DFT results

According to PET-OMAD-S (machine-learned potential), Zr3MoC2N2 [P-6m2] has a bulk modulus B of 248 GPa.